Computed values

Bi₆Ti₃WO₁₈ in P1
functional: r2SCAN
self-trapped electron level depth: 0.94 eV
self-trapping energy EST for electrons: 0.28 eV
depth of the self-trapped electron level on Ti: 0.00 eV

zinc orthotitanate in P4₃22
functional: r2SCAN
self-trapped electron level depth: 1.07 eV
self-trapping energy EST for electrons: 0.32 eV
depth of the self-trapped electron level on Ti: 1.07 eV